Computed values

orthorhombic AlInN₂ (100) [wurtzite (11-20)]/cubic SrF₂ (110) interface
functional: r²SCAN+rVV10
work per unit area to separate the interface into two free surfaces: 1.06 J/m2
minimum atom–atom distance between film and substrate: 1.78 Å
interface dipole Δ: 2.62 eV

CsAgHfTe3 in P21/m, Tb on Ag's site
functional: DD-RSH-CAM
remark: further charges may be stable; 4f levels left out
double donor level (+2/+1) above E_v: 0.54 eV
double donor level (+2/+1) below E_c: 0.42 eV

ScNiSn in Pnma
functional: DFT-r2SCAN
B_0: 109 GPa

Mo₂Te₃Se in P-6m2
functional: r²SCAN+rVV10
energy above the hull (EAH): 23 meV/atom
atomization energy per atom: 4.10 eV/atom
crystal density: 7.44 g/cm3
formation energy E_f calculated with spin–orbit coupling (SOC): -0.387 eV/atom

BiGaTeO₆ in P312, neutral Ga-site vacancy, Ga-rich
functional: DFT-r2SCAN
formation energy: 8.92 eV

Al₈Ta₆O₂₇F in P1
functional: DFT-r2SCAN
hole effective density of states (Nv) at 300 K: 6.3e+20 per cm³
ΔE to next VB (same spin): 0.00 eV
absolute VBM↑–VBM↓ separation: 0.04 eV

Sc₃IrGa₃ in C2/m
functional: DFT-r2SCAN
small-sphere absorption in water over the 400–700 nm range: 18 μm²/μm³
small-sphere absorption in water over the 700–1350 nm range: 5.6 μm²/μm³

HgGeF6 in R-3
functional: AM05
harmonic mean of the directional hole effective masses: 2.801 m0

HfTeH₂ in R3m
functional: DFT-PBEsol
remark: doubtful
mean electronic dielectric constant ε_∞: 21.84
long-wavelength refractive index n_∞ averaged over polarisation directions: 4.674

rubidium tetraperoxomolybdate(VI) (Rb₂Mo(O₂)₄) in P2₁/c
functional: DFT-r2SCAN
Rb 4p electron count per atom (filled states): 6.0
band center ε_4p − E_VBM of occupied Rb states: -9.30 eV
Mo 4d electron count per atom (filled states): 3.2
band center ε_4d − E_VBM of occupied Mo states: -4.48 eV
O 2p electron count per atom (filled states): 4.3
band center ε_2p − E_VBM of occupied O states: -3.64 eV

K₂Li₂HfS₄ in C2/m, on the lattice of K2Li2HfSe4
functional: AM05
remark: doubtful
electron effective mass m*: 0.61 m0

ZnBeTe₂ in Pmn2₁, at 300 K
functional: r²SCAN+rVV10
50% quantile of the κ_L-weighted phonon frequency distribution: 40 cm-1
90% quantile of the κ_L-weighted phonon frequency distribution: 100 cm-1

HfV₃ in Fm-3m
functional: PET-MAD-S 1.6 (machine-learned potential)
remark: without LO-TO splitting
maximum zone-center phonon frequency (no LO-TO splitting): 230 cm-1

(01-11) In₂Te surface in P-3m1
functional: r²SCAN+rVV10
workfunction: 3.79 eV

Cd₄BeSTe₄ in R3m
functional: HISS
atomic volume: 30.2 Å3/atom

NbPd4 in I4/m, -1.5% biaxial strain in the (001) plane, other dimensions held
functional: AM05
density of states N(E) averaged over approximately E_F ± 0.2 eV: 0.756 states/eV per atom
E(ε) − E(0): 10.30 meV/atom
mean in-plane stress σ_∥ (positive = tensile): -7.834 GPa

tetragonal CuAlS₂ (110)/cubic ZrO₂ (110) interface
functional: r²SCAN+rVV10
work per unit area to separate the interface into two free surfaces: 1.78 J/m2
minimum atom–atom distance between film and substrate: 1.81 Å
interface dipole Δ: 3.16 eV

ZrPtSn in P6₃mc
functional: DFT-r2SCAN
Fermi-level density of states: 0.14 per eV per atom

SrCa₂S₃ in P-3m1
functional: DFT-PBEsol
atomic volume: 23.8 Å3/atom

MoCo₂Rh in Cmcm
functional: r²SCAN+SOC
m_L(Mo) with spins along the a direction: -0.005 Bohr magnetons
m_L(Co) with spins along the a direction: 0.049 Bohr magnetons
orbital moment per Co atom (M ∥ c): 0.054 Bohr magnetons
orbital moment per Rh atom (M ∥ c): -0.001 Bohr magnetons

Eu2(CN2)Cl2 in C2/m
functional: DFT-r2SCAN
energy above the hull (EAH): 0.0 meV/atom
atomization energy per atom: 5.21 eV/atom
crystal density: 4.80 g/cm3

Lu₈Te in P-62m
functional: DFT-r2SCAN
B_0: 52 GPa

BiCuSnS4 in Imma
functional: HSE06+SOC
intrinsic Seebeck coefficient along the c axis at 300 K: -242 μV K⁻¹
intrinsic Seebeck coefficient along the c axis at 600 K: -149 μV K⁻¹
intrinsic Seebeck coefficient along the c axis at 900 K: -139 μV K⁻¹

MgPt₄PdSb in P4/mmm, +0.75% biaxial strain in the (001) plane
functional: v2-sregTM
theoretical band gap E_g: 0.00 eV